First-principles data

Formula; Space group; Method; Volume of the conventional unit cell [Å³]; Number of atoms in the cell; Volume per atom [Å³]
Rb2KGe3Cl9; P3c1; r2SCAN+rVV10; 877.8; 30; 29.26